Computed values

crystal, space group, system, functional, Eg (RPBE) [eV]
hexagonal ruthenium rhodium boride Ru3RhB6, P-6m2, compare: mixture, RPBE, 0.00
tetragonal scandium beryllium germanide ScBeGe, I41md, compare: elements, RPBE, 0.00